Simulation summary

trigonal LiZn3Sc2S6 (#156) was studied in r²SCAN+rVV10, where its D_calc equals 3.60 g/cm3, its atomization energy per atom equals 4.29 eV atom⁻¹ and its electronic density of states at the Fermi level N(E_F) equals 0.194 per eV per atom. Within DFT (r2SCAN), KCo2As2 (I4/mmm) is found to have a rigidity modulus of 35.5 GPa, a modulus of elasticity of 87.2 GPa, a Poisson coefficient of 0.23, a D_calc of 5.33 g/cm3, a K of 50.4 GPa and a universal anisotropy of 0.87. monoclinic Cd4Zn2Se3STe2 (#5) was studied in DFT (PBEsol) (remark: without LO-TO splitting), where its highest-frequency Γ mode without LO–TO splitting equals 263 1/cm. triclinic C26H22Ag2F14O4S2 (#2) was studied in r²SCAN+rVV10, where its electric field gradient V_zz at Ag equals 10.3 ×10²¹ V/m², its asymmetry parameter η of the Ag EFG tensor equals 0.95, its electric field gradient V_zz at S equals -19.6 ×10²¹ V/m², its asymmetry parameter η of the S EFG tensor equals 0.73, its S quadrupolar coupling magnitude equals 32.9 MHz and its highest nuclear quadrupole resonance frequency of sulfur equals 17.9 MHz. V6Mo5Sb (Immm) was studied in DFT (r2SCAN), where its reflectance at 450 nm equals 58 %, its reflectance at 550 nm equals 57 %, its reflectance at 633 nm equals 60 % and its reflectance at 650 nm equals 60 %. SrIrGe2 (Cmcm) was studied in DFT (r2SCAN), where its electric field gradient V_zz at Sr equals -6.50 ×10²¹ V/m², its asymmetry parameter η of the Sr EFG tensor equals 0.74, its Sr quadrupolar coupling magnitude equals 48.0 MHz, its highest nuclear quadrupole resonance frequency of strontium equals 7.62 MHz, its electric field gradient V_zz at Ge equals 7.42 ×10²¹ V/m² and its asymmetry parameter η of the Ge EFG tensor equals 0.53. Within r²SCAN+rVV10 shifted to the HSE06 gap, monoclinic (HCl)2(SeCl4) (#15) is found to have a n_∞ of 2.02, a high-frequency dielectric constant of 4.10, a real refractive index (589 nm) of 2.13, a Δn (long-wavelength limit) of 0.171, a birefringence value (Δn) at λ = 589 nm of 0.218 and an Abbe number V_d of 12. C6H12Li2O12S2 (P-1) was studied in hybrid DFT (HSE06), where its theoretical min. direct gap equals 4.37 eV and its theoretical band gap with SOC equals 4.30 eV. monoclinic BaGaAlO4 (#5) was studied in hybrid DFT (HSE06), where its theoretical bandgap energy equals 5.35 eV. Within DFT (r2SCAN), Y2In9Sn (P4/mmm) is found to have an yttrium 4d density of states at the Fermi energy per eV per yttrium atom of 0.61, an indium 5s density of states at the Fermi energy per eV per indium atom of 0.11, an indium 5p density of states at the Fermi energy per eV per indium atom of 0.28, a tin 5s density of states at the Fermi energy per eV per tin atom of 0.073 and a tin 5p density of states at the Fermi energy per eV per tin atom of 0.42. orthorhombic PtNO2F6 (#65) (under 1.5 GPa) was studied in r²SCAN+D3(BJ), where its lowest zone-centre optic mode frequency (negative when imaginary) equals -271.6 1/cm. Within r²SCAN+U, triclinic MnNb4O12 (#1) is found to have a F_vib including zero-point energy at 50 K of 72 meV/atom, a F_vib including zero-point energy at 100 K of 71 meV/atom, a F_vib including zero-point energy at 200 K of 63 meV/atom, a F_vib including zero-point energy at 298 K of 48 meV/atom, a F_vib including zero-point energy at 600 K of -33 meV/atom and a F_vib including zero-point energy at 1000 K of -194 meV/atom.